Simulation summary

Al8 Hf1 Zr3 [P3m1, No. 156]
functional: r2SCAN meta-GGA
unit-cell volume: 209.5 Å³
number of atoms in the cell: 12

K1 S5 Sc3 [Pnma, No. 62]
functional: r2SCAN+rVV10
volume of the conventional unit cell: 823.0 Å³
number of atoms in the cell: 36

Ni5 Pd1 [P-3m1, No. 164]
functional: EAM (force field)
cell volume (12 atoms): 141.2 Å³

β-gallium(II) sulfide [P63/mmc, No. 194]
functional: HSE06 hybrid DFT
unit cell volume (Z = 4): 193.9 Å³

CsAg [R-3m]
functional: r2SCAN meta-GGA
cell volume (hexagonal axes): 637.8 Å³
number of formula units Z: 6

La2Rh3Ge [P63/mmc]
functional: MACE-MPA-0 (machine-learned potential)
volume of the unit cell: 232.9 Å³
number of atoms in the cell: 12

K1 Rh1 Se2 [C2/m, No. 12]
functional: PET-OMat-S (machine-learned potential)
conventional cell volume (Z = 2): 189.6 Å³

Ag2 Co1 Cu3 [P-3m1, No. 164]
functional: r2SCAN meta-GGA
cell volume V: 81.00 Å³
number of formula units Z: 1